DFT results

Hf-Zr compound HfZr in P-3m1, trigonal
functional: PBE
cell volume V: 92.23 Å³
number of formula units Z: 2

rocksalt CrN
functional: rVV10
cell volume V (Z = 4): 71.84 Å³

Nb2S in C2/m
functional: r2SCAN+rVV10
cell volume V (24 atoms): 419.5 Å³

thallium gold bismuth chloride TlAu2BiCl6 in R-3, rhombohedral
functional: r2SCAN
cell volume V (hexagonal axes, Z = 3): 914.1 Å³

Y-Zr-Zn compound YZrZn17 in R3m, rhombohedral
functional: r2SCAN
cell volume V (hexagonal axes, Z = 3): 857.9 Å³

Ruddlesden-Popper Sr2TiO4 in I4/mmm
functional: HSE06
cell volume V (14 atoms): 189.7 Å³

scandium telluride ScTe in P63/mmc, hexagonal
functional: TM
cell volume V: 197.7 Å³
number of formula units Z: 4

GeSe2 in P-3m1, trigonal
functional: PBE+D3(BJ)
cell volume V: 66.55 Å³
number of formula units Z: 1

Sc4GeSe3 in I4/mmm, tetragonal
functional: r2SCAN
cell volume V: 328.6 Å³
number of formula units Z: 2
volume per atom: 20.54 Å³

Cd6SSe5 in P3m1, trigonal
functional: PBEsol
cell volume V: 331.9 Å³
number of formula units Z: 1

lithium boride LiB in P63/mmc, hexagonal
functional: SCAN
cell volume V: 43.27 Å³
number of formula units Z: 2

Tl4H4Te3Se in P1, triclinic
functional: r2SCAN+D3(BJ)
cell volume V (12 atoms): 346.2 Å³
volume per atom: 28.85 Å³

zincblende HgSe in F-43m, cubic
functional: LDA
cell volume V (8 atoms): 223.8 Å³

K4InI3Br2 in C2/m
functional: PBEsol
cell volume V (20 atoms): 788.3 Å³
volume per atom: 39.42 Å³

PtTe in P42/m
functional: PBEsol
cell volume V: 378.2 Å³
number of formula units Z: 8

Cd-Ag-Sn compound CdAg2Sn in Fm-3m, cubic
functional: PBEsol
cell volume V: 315.6 Å³
number of formula units Z: 4

manganese chromium oxide Mn7CrO8 in P42/mmc, tetragonal
functional: r2SCAN+U
cell volume V (32 atoms): 416.3 Å³

K2HfGe2O7 in C2/c, monoclinic
functional: r2SCAN
cell volume V (48 atoms): 688.3 Å³
volume per atom: 14.34 Å³

indium aluminum oxide In3AlO6 in R-3, rhombohedral
functional: r2SCAN
cell volume V (hexagonal axes): 708.6 Å³
number of formula units Z: 6
volume per atom: 11.81 Å³

strontium ruthenium lead oxide SrRuPb2O6 in R-3, rhombohedral
functional: BLYP
cell volume V (hexagonal axes): 476.7 Å³
number of atoms in the cell: 30

yttrium niobium oxide YNbO4 in Cmcm, orthorhombic
functional: r2SCAN+D3(BJ)
cell volume V (24 atoms): 382.1 Å³

Ta2WNb3C3N3 in P31m, trigonal
functional: rev-vdW-DF2
cell volume V: 128.2 Å³
number of atoms in the cell: 12

magnesium zinc oxide MgZnO2 in P3m1, trigonal
functional: PET-OMat-S+D3(BJ) (machine-learned potential)
cell volume V: 144.2 Å³
number of formula units Z: 3

LiV6O7 in R-3m
functional: r2SCAN
cell volume V (hexagonal axes): 402.8 Å³
number of formula units Z: 3